DFT results

- monoclinic potassium tungstate [C2/m, No. 12]: PBE0 ΔE$_f$ -2.2 eV per atom; vs observed: formation enthalpy = -1510.3 kJ/mol
- rhombohedral ordered Cd$_{0.8}$Hg$_{0.2}$S$_{0.8}$Se$_{0.2}$ [R3m, No. 160]: r2SCAN+SOC (remark: doubtful: it includes the strain energy of another functional's geometry) ΔE$_f$ -0.7 eV per atom
- orthorhombic CsLuNiO$_3$ [Cmcm, No. 63]: r2SCAN+U ΔE$_f$ -2.3 eV per atom
- AlHfBO5 [P21/c]: r2SCAN ΔE$_f$ -3.2 eV per atom